{"formula": "Ba2GeO4", "sg": "P21/c", "case": "(011) surface, ending in 2 O over Ba", "xc": "r²SCAN", "energy of occupied surface states above the valence band maximum [eV]": 0.48, "unoccupied surface-state position below the conduction band edge [eV]": 1.09, "scalar surface stress ½ Tr f (positive if tensile) [N/m]": 0.2}
{"formula": "Cs3Na2SnP3", "sg": "Cmce", "xc": "r2SCAN and r2SCAN+rVV10", "optical permittivity ε_opt": 5.82, "ionic part of the relative permittivity": 4.86, "index of refraction": 2.41, "birefringence δ": 0.210, "reflectance R (hν < E_g)": 0.171, "electronic polarisability [Å³ per formula unit]": 41.0}
{"formula": "BiAu₅Mg", "sg": "P4/mmm", "xc": "r²SCAN", "mean Bader effective charge Q_B of Mg [e]": 1.66, "mean Bader effective charge Q_B of Au [e]": -0.45, "mean Bader effective charge Q_B of Bi [e]": 0.61}
{"formula": "In₂SrSe₄", "sg": "Fddd", "xc": "r2SCANh", "volume per atom [Å3/atom]": 30}